Formula; Space group; System; Method; Remark; Result
CaCoF5; #15; V_F× (site 3 of 3), 28-site supercell; DFT-PBEsol; not the ground state; "net spin magnetisation per cell 15 μB; largest local magnetic moment (spin contribution) 2.992 μB"
ordered Mg0.5Hg0.5O; #166; Ag_Hg, 1/13 substitution; r2SCAN+rVV10; -; "net spin magnetisation per cell 0.997 μB; largest local magnetic moment (spin contribution) 0.234 μB"
germanium diselenide; #122; Mg_Ge, 1/16 substitution; DFT-PBEsol; doubtful: the moment doesn't fit the electron count, so bands are partly filled on this k-mesh; "net spin magnetisation per cell 1.75 μB; largest local magnetic moment (spin contribution) 0.116 μB"
KAgRuF6; #149; H_i×, 27-site supercell; SOGGA; -; "net spin magnetisation per cell 4.998 μB; largest local magnetic moment (spin contribution) 1.453 μB"
rubidium tin trichloride; #148; Tl_Sn, dopant: Tl, 25%; optB88-vdW; -; "net spin magnetisation per cell 1 μB; largest local magnetic moment (spin contribution) 0.306 μB"
InGaAl2N4; Pm; neutral N vacancy (site 1 of 8), 32-atom cell; r2SCAN+D4; doubtful: the moment doesn't fit the electron count, so bands are partly filled on this k-mesh; "net spin magnetisation per cell 0.878 μB; largest local magnetic moment (spin contribution) 0.052 μB"
chalcopyrite silver gallium sulfide; #122; Te_Ga, 1/8 substitution; vdW-DF2; doubtful; "net spin magnetisation per cell 0.332 μB; largest local magnetic moment (spin contribution) 0.124 μB"
H2MnAsO5; #15; Li_i×, 36-site supercell; DFT-PBEsol; not the ground state; "net spin magnetisation per cell 17 μB; largest local magnetic moment (spin contribution) 3.731 μB"
Sr3VSi2O8; #164; P_Si, 1/6 substitution; BEEF-vdW; doubtful; net spin magnetisation per cell 9.926 μB
KLa2TaO6; #12; Cl_O (site 1 of 4), 1/24 substitution; DFT (LDA); -; "net spin magnetisation per cell 1 μB; largest local magnetic moment (spin contribution) 0.086 μB"
In2GaAl4P7; #44; Ga_P× (next to 4 Al), 28-site supercell; vdW-DF-C09; doubtful: the moment doesn't fit the electron count, so bands are partly filled on this k-mesh; "net spin magnetisation per cell 1.523 μB; largest local magnetic moment (spin contribution) 0.433 μB"
Ga3AlN3P; Pm; Zn substituting for Ga (site 1 of 3), 1 in 12; DFT (r2SCAN); doubtful; "net spin magnetisation per cell 0.259 μB; largest local magnetic moment (spin contribution) 0.038 μB"
PbGeP2O8; #15; In_Ge, 1/4 substitution; DFT-PBEsol; doubtful: the moment doesn't fit the electron count, so bands are partly filled on this k-mesh; "net spin magnetisation per cell 0.841 μB; largest local magnetic moment (spin contribution) 0.053 μB"
Ge8S3Se3Te2; #8; Al_Ge (site 2 of 6), 1/16 substitution; r2SCAN+rVV10; -; "net spin magnetisation per cell 1 μB; largest local magnetic moment (spin contribution) 0.243 μB"
ordered Sn0.25Si0.25Ge0.5; #26; V_Ge× (site 1 of 2), 32-site supercell; DFT-PBEsol; doubtful; "net spin magnetisation per cell 0.227 μB; largest local magnetic moment (spin contribution) 0.038 μB"
tetragonal silicon disulfide; -; Fe_Si, 1/8 substitution; LDA+U; -; "net spin magnetisation per cell 4 μB; largest local magnetic moment (spin contribution) 3.479 μB"
LuAP; #74; Cd_Al, 1/8 substitution; DFT-PBEsol; -; "net spin magnetisation per cell 1 μB; largest local magnetic moment (spin contribution) 0.126 μB"
Na5H4F; #166; Na_i×, 30-site supercell; r2SCAN+D4; doubtful; "net spin magnetisation per cell 0.125 μB; largest local magnetic moment (spin contribution) 0.007 μB"
geikielite (magnesium titanate); -; Ir_Ti, 1/8 substitution; LAK; -; "net spin magnetisation per cell 1 μB; largest local magnetic moment (spin contribution) 0.731 μB"
NbGaF6; #149; W_Nb, 1/6 substitution; optB88-vdW; -; "net spin magnetisation per cell 1 μB; largest local magnetic moment (spin contribution) 0.747 μB"
Ga7AlTe2Se6; #156; Cd_Ga (site 3 of 7), 1/28 substitution; r2SCAN+D3(BJ); doubtful: the moment doesn't fit the electron count, so bands are partly filled on this k-mesh; "net spin magnetisation per cell 0.779 μB; largest local magnetic moment (spin contribution) 0.072 μB"
SrCaGe; #216; Lu_Ca, 1/8 substitution; SCAN+rVV10; doubtful: the moment doesn't fit the electron count, so bands are partly filled on this k-mesh; "net spin magnetisation per cell 0.778 μB; largest local magnetic moment (spin contribution) 0.036 μB"
AgCrTiS4; #10; Cd_Ag (site 1 of 2), 1/4 substitution; DFT-PBEsol; doubtful: the moment doesn't fit the electron count, so bands are partly filled on this k-mesh; "net spin magnetisation per cell 11.47 μB; largest local magnetic moment (spin contribution) 2.502 μB"
ScNiF5; #15; V_F× (3-fold site), 28-site supercell; DFT-PBEsol; not the ground state; "net spin magnetisation per cell 7 μB; largest local magnetic moment (spin contribution) 1.682 μB"
NaInGe2O6; #15; N_O (2-fold site), 1/24 substitution; rMS-RPBEl; -; "net spin magnetisation per cell 1 μB; largest local magnetic moment (spin contribution) 0.575 μB"
corundum-type gallium oxide; -; Au_Ga, dopant: Au, 6.25%; r2SCAN+D3(BJ)-ATM; -; "net spin magnetisation per cell 2 μB; largest local magnetic moment (spin contribution) 0.906 μB"
BaMnPF; #129; V_F×, 32-site supercell; hybrid DFT (HSE06); -; "net spin magnetisation per cell 31.5 μB; largest local magnetic moment (spin contribution) 3.582 μB"
wurtzite-derived beryllium silicon nitride; -; Ga_Be, 1/8 substitution; DFT (LDA); doubtful: the moment doesn't fit the electron count, so bands are partly filled on this k-mesh; "net spin magnetisation per cell 0.869 μB; largest local magnetic moment (spin contribution) 0.097 μB"
KTbS2; #166; Sr_Tb, 1/7 substitution; DFT (r2SCAN); -; "net spin magnetisation per cell 37 μB; largest local magnetic moment (spin contribution) 6.050 μB"
BaLa2MnS5; #140; Lu_La, 1/8 substitution; DFT-PBEsol; not the ground state; "net spin magnetisation per cell 20 μB; largest local magnetic moment (spin contribution) 3.825 μB"
CaSb2O4; C2/m; neutral Li interstitial, 28-atom cell; DFT (LDA); -; "net spin magnetisation per cell 1 μB; largest local magnetic moment (spin contribution) 0.119 μB"
MgZn2WO6; #146; V_Zn× (6-fold site), 40-site supercell; TASK; -; "net spin magnetisation per cell 1.999 μB; largest local magnetic moment (spin contribution) 0.180 μB"